crystal	symmetry	case	functional	result	observed
NbNi2Si2	No. 139	-	PBEsol	lowest optical-branch frequency at the BZ center (negative for an imaginary mode) 161.6 cm^-1; linear CTE α_avg (300 K) 7.955 ppm/°C; Grüneisen constant γ at room temperature 1.740; CP(T = 300 K) 110.25 J/(mol K); entropy S at T = 298.15 K 122.35 J/(mol K)	-
eta-Ti4Zn2N	-	-	r2SCAN	distance to the convex hull 83 meV per atom; cohesive energy (E_coh) 4.49 eV atom⁻¹; electronic density of states at the Fermi level N(EF) 0.69 per eV per atom; γ_band 11.41 mJ/(mol K²); density ρ 5.79 g cm⁻³	-
MnFe2Hf3Sb6	P-31m	-	PBEsol+DMFT	electronic specific-heat coefficient γ 21.94 mJ/(mol K²)	-
CuAu	No. 221	-	r2SCAN	distance to the convex hull 5 meV per atom; cohesive energy (E_coh) 3.71 eV atom⁻¹; electronic density of states at the Fermi level N(EF) 0.28 per eV per atom; γ_band 1.34 mJ/(mol K²); density ρ 14.91 g cm⁻³; formation enthalpy with spin-orbit coupling -0.059 eV atom⁻¹	CuAu (phase not stated): formation enthalpy = -4.46 kcal/mol (298.15 K); CuAu (tetra-auricupride, P4/mmm): density = 15.03 g/cm³
Sc2NS	No. 166	-	r2SCAN	distance to the convex hull 44 meV per atom; cohesive energy (E_coh) 6.06 eV atom⁻¹; electronic density of states at the Fermi level N(EF) 0.36 per eV per atom; γ_band 3.40 mJ/(mol K²); density ρ 3.94 g cm⁻³	-
Ti2GeSi3	Pmmn	-	r2SCAN	phonon contribution to the entropy (T = 50 K) 4.2 J/(mol K); phonon contribution to the entropy (T = 100 K) 25.8 J/(mol K); phonon contribution to the entropy (T = 200 K) 84.0 J/(mol K); phonon contribution to the entropy (T = 298 K) 132.6 J/(mol K); phonon contribution to the entropy (T = 600 K) 229.2 J/(mol K); phonon contribution to the entropy (T = 1000 K) 304.2 J/(mol K)	-
Hf2VSi2Ge	No. 65	-	PBEsol+DMFT	electronic specific-heat coefficient γ 11.694 mJ/(mol K²)	-
caesium tetrafluorobromate (CsBrF4)	No. 71	-	r2SCAN	phonon contribution to the entropy (T = 50 K) 42.6 J/(mol K); phonon contribution to the entropy (T = 100 K) 93.6 J/(mol K); phonon contribution to the entropy (T = 200 K) 166.8 J/(mol K); phonon contribution to the entropy (T = 298 K) 217.8 J/(mol K); phonon contribution to the entropy (T = 600 K) 316.2 J/(mol K); phonon contribution to the entropy (T = 1000 K) 391.2 J/(mol K)	-
TlBi12O20	No. 197	-	r²SCAN, harmonic	first phonon band gap edge ratio from r2SCAN (upper/lower, 1 when there is no gap) 1.12; r2SCAN-calculated energy of zero-point motion 44.7 meV per atom; r2SCAN vibrational entropy at 298 K 1010 J/(mol K)	-
Ti2Fe3Al	P4/mmm	on the lattice of V2Fe3Al	PBEsol+DMFT	electronic specific-heat coefficient γ 13.896 mJ/(mol K²)	-
ordered HfZr0.25Ti0.75O	No. 8	(010) biaxial strain, ε = -0.8%	PBEsol+DMFT	electronic specific-heat coefficient γ 2.259 mJ/(mol K²)	-
Eu2Cu6P5	No. 139	-	r2SCAN	isochoric heat capacity CV at T = 50 K 103 J/(mol K); isochoric heat capacity CV at T = 100 K 202 J/(mol K); isochoric heat capacity CV at T = 200 K 278 J/(mol K); isochoric heat capacity CV at T = 298 K 302 J/(mol K); isochoric heat capacity CV at T = 600 K 318 J/(mol K); isochoric heat capacity CV at T = 1000 K 322 J/(mol K)	-
TiNbAl2	No. 123	-	r2SCAN	distance to the convex hull 0.0 meV per atom; cohesive energy (E_coh) 5.00 eV atom⁻¹; electronic density of states at the Fermi level N(EF) 0.52 per eV per atom; γ_band 4.92 mJ/(mol K²); density ρ 4.97 g cm⁻³	-
AuCoS2	No. 13	-	PBEsol+DMFT	electronic specific-heat coefficient γ 0.576 mJ/(mol K²)	-
Sr2BiGaS5	Cmc21	-	r²SCAN+rVV10	phonon contribution to the entropy (T = 50 K) 36.9 J/(mol K); phonon contribution to the entropy (T = 100 K) 108.0 J/(mol K); phonon contribution to the entropy (T = 200 K) 224.1 J/(mol K); phonon contribution to the entropy (T = 298 K) 305.1 J/(mol K); phonon contribution to the entropy (T = 600 K) 455.4 J/(mol K); phonon contribution to the entropy (T = 1000 K) 568.8 J/(mol K)	-
ZrCuAl	No. 74	-	r2SCAN	distance to the convex hull 17 meV per atom; cohesive energy (E_coh) 4.85 eV atom⁻¹; electronic density of states at the Fermi level N(EF) 0.51 per eV per atom; γ_band 3.63 mJ/(mol K²); density ρ 6.20 g cm⁻³	-